DFT results

formula  symmetry  method  remark  total spin moment [μB/formula unit]
Eu2NiCuAl4  Pm, monoclinic  HSE06  another spin order may be lower  14.66